When LiMgBO3 (C2/c) is calculated with DFT (r2SCAN), the unit-cell volume is 453.6 Å³ and the number of atoms in the cell is 48. When ScInGeAl (P1̄, No. 2) is calculated with HISS, the unit cell volume is 76.59 Å³ and the number of atoms in the cell is 4.